First-principles data

CuGePS (R3m) by hybrid DFT (HSE06) -> conventional cell volume (hexagonal axes) 227.0 Å³, number of atoms in the cell 12
In2Ga2Al3As7 (R3m) by DFT (r2SCAN) -> conventional cell volume (hexagonal axes) 1024 Å³, number of formula units Z 3
Cr(BF4)F2 (C2/m) by r²SCAN+U -> conventional cell volume (32 atoms) 388.2 Å³, volume per atom 12.13 Å³
Zr2V3Ru (P6_3/mmc) by DFT (r2SCAN) -> conventional cell volume 197.6 Å³, number of atoms in the cell 12, volume per atom 16.47 Å³
bismuth uranate (P-3m1) by r²SCAN+rVV10 -> conventional cell volume (9 atoms) 123.6 Å³
Zr5Pd9P7 (Amm2) by DFT (r2SCAN) -> conventional cell volume (42 atoms) 661.1 Å³
MnCu14Sn (P4/mmm) by DFT (PBEsol) -> conventional cell volume 193.7 Å³, number of atoms in the cell 16, volume per atom 12.11 Å³
Cu2AuGaS4 (I-42m) by DFT (r2SCAN) -> conventional cell volume 305.6 Å³, number of formula units Z 2
SrZn4Pd (P-6m2) by hybrid DFT (HSE06) -> conventional cell volume (Z = 1) 114.2 Å³
diboron trioxide (C2/c) by DFT (r2SCAN) -> conventional cell volume (20 atoms) 199.4 Å³, volume per atom 9.970 Å³
Pd3As (I-4) by DFT (r2SCAN) -> conventional cell volume 489.9 Å³, number of atoms in the cell 32
ZrNi4Zn2Ge (P4/mmm) by DFT (PBEsol) -> conventional cell volume 102.1 Å³, number of formula units Z 1
LiRh6Si4 (P-6m2) by hybrid DFT (HSE06) -> conventional cell volume (11 atoms) 151.4 Å³
rock-salt strontium monotelluride (Fm-3m) by WC -> conventional cell volume (8 atoms) 286.9 Å³, volume per atom 35.86 Å³
h-MgO (P63/mmc) by DFT (PBEsol) -> conventional cell volume (Z = 2) 44.39 Å³, volume per atom 11.10 Å³
HgCd2SeS2 (Cmc21) by r²SCAN+rVV10 -> conventional cell volume 631.2 Å³, number of formula units Z 4